Computed values

Calculations on VPd6Pt2 (Fmmm, orthorhombic) with r²SCAN yield a modulus of elasticity in shear of 67.5 GPa, a Young modulus of 183 GPa, a negative ratio of transverse to axial strain of 0.36, a calculated density of 13.5 g/cm³, a K of 210 GPa and a universal anisotropy index A^U of 1.2.
Calculations on Sr2CuSi3 (Fmmm, orthorhombic) with r²SCAN yield a modulus of elasticity in shear of 54.0 GPa, a Young modulus of 128 GPa, a negative ratio of transverse to axial strain of 0.18, a calculated density of 3.96 g/cm³, a K of 65.0 GPa and a universal anisotropy index A^U of 0.40.